First-principles data

Task: estimate the DFT (r2SCAN) result for MgHfMn2 in P1, #1 (remark: the magnetic order is undecided).
Answer: total spin moment per formula unit 0.17 μB

Q: What does hybrid DFT (HSE06) give for Ba8W7N24S in P1, #1?
A: The total spin moment per formula unit is 0.00 μB.

Task: estimate the r2SCANh result for CaO2 in I4/mmm.
Answer: total spin moment per formula unit 0.00 μB

Task: estimate the r2SCAN+rVV10 result for Sc3Ta3Os8Sn2 in Pm-3m, #221.
Answer: total spin moment per formula unit 0.00 μB

Task: estimate the DFT (r2SCAN) result for olivine-type Mn2SiS4.
Answer: total spin moment per formula unit 0.00 μB

Task: estimate the DFT (r2SCAN) result for BaTeO2F4 in Cm, #8.
Answer: total spin moment per formula unit 0.00 μB

Task: estimate the DFT (r2SCAN) result for NdBO3 in Pnma, #62 (remark: 4f moments left out).
Answer: total spin moment per formula unit 0.00 μB

Task: estimate the DFT (r2SCAN) result for SrSO4 in Pbcn.
Answer: total spin moment per formula unit 0.00 μB

Q: What does PBEsol+SOC give for MnCoPt2Ni2 in P2/m, #10 (remark: another spin order may be lower)?
A: The total spin moment per formula unit is 6.88 μB.

Q: What does DFT (r2SCAN) give for Ca3MnN3 in R-3, #148?
A: The total spin moment per formula unit is 3.00 μB.

Task: estimate the r2SCAN+U result for Ni7FeTa16O48 in C2/m, #12.
Answer: total spin moment per formula unit 2.00 μB

Q: What does r2SCAN+rVV10 give for KH4BO4 in I-4, #82?
A: The total spin moment per formula unit is 0.00 μB.

Q: What does optB86b-vdW give for Ta2TeSe3 in R3m, #160 (remark: the magnetic order is undecided)?
A: The total spin moment per formula unit is 0.31 μB.

Task: estimate the PBE+D3(BJ) result for VPtS2Se2 in P-3m1 (remark: another spin order may be lower).
Answer: total spin moment per formula unit 1.07 μB

Task: estimate the hybrid DFT (HSE06) result for BaNiO3 in P6_3cm, #185.
Answer: total spin moment per formula unit 0.00 μB

Q: What does rSCAN give for Ni2In-type MnFeGe in P6_3/mmc, #194 (remark: other calculations of this phase find no net moment)?
A: The total spin moment per formula unit is 5.81 μB.

Q: What does DFT (PBE) give for HfCoVSi2 in I-4m2, #119 (remark: another spin order may be lower)?
A: The total spin moment per formula unit is 1.95 μB.

Q: What does DFT (r2SCAN) give for Ba2C in C2/m, #12?
A: The total spin moment per formula unit is 0.00 μB.

Task: estimate the DFT (r2SCAN) result for Li2SiTeO6 in C2, #5.
Answer: total spin moment per formula unit 0.00 μB

Q: What does r2SCAN+rVV10 give for TeSO5 in Cc, #9?
A: The total spin moment per formula unit is 0.00 μB.

Task: estimate the DFT (PBEsol) result for La2Rh4FeNiB2 in I4/mmm, #139 (remark: another spin order may be lower).
Answer: total spin moment per formula unit 1.60 μB

Q: What does HISS give for Sr2CuOsO6 in I4/m?
A: The total spin moment per formula unit is 3.0 μB.

Q: What does DFT (r2SCAN) give for NiAs-type BaO?
A: The total spin moment per formula unit is 0.00 μB.

Q: What does DFT (PBEsol) give for Mn3Co6Ga2Ge in P-3m1, #164 (remark: another spin order may be lower)?
A: The total spin moment per formula unit is 13.08 μB.